DFT results

At the DFT-r2SCAN level, Sr₄TiTa₃O₁₂ in P4/mmm, #123 shows an ωp,min over all directions of 3.87 eV, a maximum directional plasma frequency ωp,max of 4.28 eV, a plasma frequency along the a axis of 4.28 eV, an intraband plasma frequency for b-axis polarisation of 4.28 eV, an unscreened plasma frequency along c of 3.87 eV and a root-mean-square Fermi speed ⟨v_F²⟩^(1/2) of 6.18 10⁵ m/s.